PET-OMAD-S (machine-learned potential) gives Cd3Hg2S5 (I-4m2) a unit cell volume of 499.1 Å³, a number of formula units Z of 2 and a volume per atom of 24.96 Å³. DFT-HSE06 gives InAl(BO₃)₂ (R3̄, #148) a volume of the conventional unit cell (hexagonal axes) of 273.3 Å³ and a number of formula units Z of 3. DFT-r2SCAN predicts that Ga₄N₃As (Cm, #8) has a unit cell volume (Z = 2) of 221.8 Å³. DFT (LDA) predicts that CsBH₄ (F4̄3m, #216) has a cell volume of 349.3 Å³, a number of formula units Z of 4 and a volume per atom of 14.55 Å³. DFT (LDA) predicts that In₂GaN₃ (P3m1, #156) has a volume of the unit cell of 165.0 Å³ and a number of atoms in the cell of 12. GFN1-xTB (tight binding) predicts that rhombohedral BN has a unit cell volume (hexagonal axes) of 55.48 Å³ and a number of atoms in the cell of 6. r2SCAN+D3(BJ)-ATM+SOC predicts that Na2ThF6 (P-31m) has a unit-cell volume (Z = 1) of 137.8 Å³. DFT-PBEsol predicts that Sc₇O₂N₅ (C2/m, #12) has a cell volume (28 atoms) of 307.7 Å³. SevenNet-l3i5 (machine-learned potential) predicts that Al₂Ti₂O₇ (C2/c, #15) (remark: doubtful: it relaxed to a cell whose proportions differ from the given one's by over 8%) has a unit cell volume of 558.5 Å³ and a number of atoms in the cell of 44. MACE-MPA-0 (machine-learned potential) gives V₂W₃C₂N₃ (P6̄m2, #187) a volume of the unit cell (10 atoms) of 95.91 Å³. DFT-HSE06 predicts that Sr₂Ag₂ZrS₅ (C2/m, #12) has a unit cell volume (Z = 2) of 451.5 Å³ and a volume per atom of 22.57 Å³. DFT-r2SCAN gives Mn₂CuHg (Fm3̄m, #225) a volume of the unit cell of 251.8 Å³ and a number of atoms in the cell of 16.